Q: What does r2SCAN meta-GGA give for SrMgZn₂Ga [I4mm]?
A: The reflectivity at 450 nm is 57 %, the reflectivity at 550 nm is 63 %, the reflectivity at 633 nm is 63 % and the reflectivity at 650 nm is 63 %.

Q: What does r2SCAN meta-GGA give for LaNb2N4 [Cmcm]?
A: The reflectivity at 450 nm is 36 %, the reflectivity at 550 nm is 35 %, the reflectivity at 633 nm is 38 % and the reflectivity at 650 nm is 37 %.

Task: estimate the r2SCAN meta-GGA result for K₆InSn₂ [R3̄m].
Answer: reflectivity at 450 nm 47 %, reflectivity at 550 nm 36 %, reflectivity at 633 nm 42 % and reflectivity at 650 nm 44 %

Task: estimate the r2SCAN meta-GGA result for Hf₂MoB₂ [P4/mbm].
Answer: reflectivity at 450 nm 43 %, reflectivity at 550 nm 39 %, reflectivity at 633 nm 50 % and reflectivity at 650 nm 52 %

Task: estimate the r2SCAN meta-GGA result for NbV2Rh [Ama2].
Answer: reflectivity at 450 nm 62 %, reflectivity at 550 nm 69 %, reflectivity at 633 nm 70 % and reflectivity at 650 nm 69 %

Task: estimate the r2SCAN meta-GGA result for TaFe₄Pd [F4̄3m].
Answer: reflectivity at 450 nm 54 %, reflectivity at 550 nm 62 %, reflectivity at 633 nm 59 % and reflectivity at 650 nm 59 %

Task: estimate the r2SCAN meta-GGA result for Ir₂InSi₂ [I4/mmm].
Answer: reflectivity at 450 nm 50 %, reflectivity at 550 nm 41 %, reflectivity at 633 nm 43 % and reflectivity at 650 nm 44 %

Task: estimate the r2SCAN meta-GGA result for Ni₃Cu [Cmmm].
Answer: reflectivity at 450 nm 61 %, reflectivity at 550 nm 65 %, reflectivity at 633 nm 68 % and reflectivity at 650 nm 69 %